Simulation summary

## Ga16NiCo47 (Fmm2)
r²SCAN results
total magnetic moment: 76.56 μB/formula unit

## MnFeB3 (Cmcm)
HSE06 results
remark: other calculations of this phase find no net moment
total magnetic moment: 5.32 μB/formula unit

## Ga7InN8 (Cm)
r²SCAN results
magnetic moment: 0.00 μB per formula unit

## Zn3CoTi8 (P4/mmm)
r²SCAN results
magnetic moment: 0.37 μB/formula unit

## dichromium phosphide (Cr2P) (Pnma)
PBEsol+SOC results
remark: other calculations of this phase find no net moment
net moment per formula unit: 0.97 μB

## ErHS (P-6m2)
r²SCAN results
remark: 4f moments left out
total spin moment per formula unit: 0.00 μB

## Fe31Ge (Fm-3m)
r²SCAN results
net magnetic moment: 80.69 μB per formula unit

## Ca15Bi32MgO64 (C2/m)
r2SCAN+rVV10 results
net moment: 0.00 μB/formula unit

## FeNi5 (Cmmm)
r²SCAN results
net magnetic moment per f.u.: 6.64 μ_B

## TlAg7Se (P4/nmm)
r2SCAN+rVV10 results
magnetic moment: 0.00 μB per formula unit

## Th3Pt4Sb4 (P-43m)
r²SCAN results
magnetic moment: 0.00 μB/formula unit

## ScPd3O6 (Cmmm)
r²SCAN results
net magnetic moment: 0.00 μB per formula unit

## Ni5Zn (P6/mmm)
r²SCAN results
remark: another spin order may be lower
total magnetic moment per formula unit: 2.90 μB

## Ti3N3IBr2 (Pmmn)
r2SCAN+rVV10 results
magnetic moment: 0.00 μB per formula unit

## ErCrO3 (Pnma)
r2SCAN+U results
remark: 4f moments left out
magnetic moment: 0.00 μB per formula unit

## nickel(II) niobate (NiNb2O6) (P42/mnm)
r2SCAN+U results
remark: the magnetic order is undecided
magnetic moment: 2.00 μB per formula unit